formula	symmetry	case	theory	remark	result
orthorhombic KSi₂N₃	No. 36	-	DFT-r2SCAN	-	S_vib at 50 K 1.2 J/(mol K); S_vib at 100 K 10.2 J/(mol K); S_vib at 200 K 40.8 J/(mol K); S_vib at 298 K 72.0 J/(mol K); S_vib at 600 K 150.6 J/(mol K); S_vib at 1000 K 220.2 J/(mol K)
HoIr2	Fd-3m	-	r2SCAN, quasi-harmonic to first order, at constant pressure, with the electrons' part, if any	-	heat capacity at constant pressure at room temperature (r2SCAN) 75.3 J/(mol K)
tetragonal Al₄Ni₁₅Hf	No. 123	-	DFT-r2SCAN	-	energy above the convex hull 7 meV/atom; cohesive energy (E_coh) 4.96 eV per atom; total DOS at the Fermi energy 0.55 per eV per atom; bare electronic specific heat coefficient γ 26.0 mJ/(mol K²); crystal density 8.58 g/cm^3; formation energy with SOC -0.434 eV per atom
L12 Pd₃V	-	+2.25% uniaxial strain along [111]	PBEsol+DMFT	not the ground state	γ 73.92 mJ/(mol K²)
Mg3Cu4Ge2	P-62m	-	DFT-r2SCAN	-	energy above the convex hull 99 meV/atom; cohesive energy (E_coh) 3.27 eV per atom; total DOS at the Fermi energy 0.36 per eV per atom; bare electronic specific heat coefficient γ 7.56 mJ/(mol K²); crystal density 5.64 g/cm^3
Li3AmSb2	P-3m1	-	DFT-r2SCAN	-	S_vib at 50 K 29.4 J/(mol K); S_vib at 100 K 76.8 J/(mol K); S_vib at 200 K 151.2 J/(mol K); S_vib at 298 K 204.0 J/(mol K); S_vib at 600 K 303.6 J/(mol K); S_vib at 1000 K 378.6 J/(mol K)
orthorhombic SnHgRbTe₃	No. 63	-	r2SCAN+rVV10	-	energy above the convex hull 50 meV/atom; cohesive energy (E_coh) 2.59 eV per atom; total DOS at the Fermi energy 0.40 per eV per atom; bare electronic specific heat coefficient γ 5.64 mJ/(mol K²); crystal density 6.35 g/cm^3; formation energy with SOC -0.498 eV per atom
orthorhombic ZnCaSrSi₃	No. 69	-	DFT-r2SCAN	-	energy above the convex hull 10 meV/atom; cohesive energy (E_coh) 3.72 eV per atom; total DOS at the Fermi energy 0.38 per eV per atom; bare electronic specific heat coefficient γ 5.34 mJ/(mol K²); crystal density 3.50 g/cm^3